Calculated properties

r²SCAN+rVV10 predicts that a-Te53Si37Ge10 (remark: a learned potential made the glass; this method failed its lab check; its conductivities tend to be low) has a kAF (T = 100 K) of 0.116 W/m-K, a kAF (T = 150 K) of 0.123 W/m-K, a kAF (T = 200 K) of 0.127 W/m-K, a kAF (T = 250 K) of 0.129 W/m-K, a kAF (T = 400 K) of 0.132 W/m-K and a kAF (T = 500 K) of 0.132 W/m-K.
r²SCAN+rVV10 predicts that a-Sb36Ge28S19Te17 (remark: a learned potential made the glass; this method failed its lab check; its conductivities tend to be low) has a kAF (T = 600 K) of 0.166 W/m-K.
r²SCAN+rVV10 gives a-ZrO2-La2O3 (molar ratio 69.3:30.7) (remark: a learned potential made the glass; this method failed its lab check; its conductivities tend to be low) a kAF (T = 600 K) of 0.902 W/m-K.
r²SCAN+rVV10 predicts that a-Se84Ga16 (remark: a learned potential made the glass; this method failed its lab check; its conductivities tend to be low) has a kAF (T = 600 K) of 0.150 W/m-K.
r²SCAN+rVV10 gives a-Al2O3-Li2O-SiO2 (molar ratio 41:29.9:29.1) (remark: a learned potential made the glass; this method failed its lab check; its conductivities tend to be low) a kAF (T = 100 K) of 0.546 W/m-K, a kAF (T = 150 K) of 0.820 W/m-K, a kAF (T = 200 K) of 1.02 W/m-K, a kAF (T = 250 K) of 1.16 W/m-K, a kAF (T = 400 K) of 1.40 W/m-K and a kAF (T = 500 K) of 1.48 W/m-K.
r²SCAN+rVV10 predicts that a-Se87Ge8In5 (remark: a learned potential made the glass; this method failed its lab check; its conductivities tend to be low) has a kAF (T = 100 K) of 0.125 W/m-K, a kAF (T = 150 K) of 0.131 W/m-K, a kAF (T = 200 K) of 0.133 W/m-K, a kAF (T = 250 K) of 0.134 W/m-K, a kAF (T = 400 K) of 0.136 W/m-K and a kAF (T = 500 K) of 0.136 W/m-K.
r²SCAN+rVV10 predicts that a-Se54Ge39Te7 (remark: a learned potential made the glass; this method failed its lab check; its conductivities tend to be low) has a kAF (T = 600 K) of 0.159 W/m-K.
r²SCAN+rVV10 gives amorphous Si64Mg36 oxide (remark: a learned potential made the glass; this method failed its lab check; its conductivities tend to be low) a kAF (T = 100 K) of 0.467 W/m-K, a kAF (T = 150 K) of 0.668 W/m-K, a kAF (T = 200 K) of 0.807 W/m-K, a kAF (T = 250 K) of 0.904 W/m-K, a kAF (T = 400 K) of 1.07 W/m-K and a kAF (T = 500 K) of 1.13 W/m-K.
r²SCAN+rVV10 predicts that a-Se53Sb29Te10Ge8 (remark: a learned potential made the glass; this method failed its lab check; its conductivities tend to be low) has a kAF (T = 100 K) of 0.142 W/m-K, a kAF (T = 150 K) of 0.149 W/m-K, a kAF (T = 200 K) of 0.153 W/m-K, a kAF (T = 250 K) of 0.154 W/m-K, a kAF (T = 400 K) of 0.156 W/m-K and a kAF (T = 500 K) of 0.156 W/m-K.
r²SCAN+rVV10 gives amorphous Zn74Sn26 oxide (remark: a learned potential made the glass; this method failed its lab check; its conductivities tend to be low) a kAF (T = 600 K) of 0.913 W/m-K.
r²SCAN+rVV10 predicts that a-BaO-HfO2-ZrO2 (molar ratio 40:30:30) (remark: a learned potential made the glass; this method failed its lab check; its conductivities tend to be low) has a kAF (T = 600 K) of 0.667 W/m-K.
r²SCAN+rVV10 predicts that amorphous Sn42Zn27Al25Ga6 oxide (remark: a learned potential made the glass; this method failed its lab check; its conductivities tend to be low) has a kAF (T = 600 K) of 0.941 W/m-K.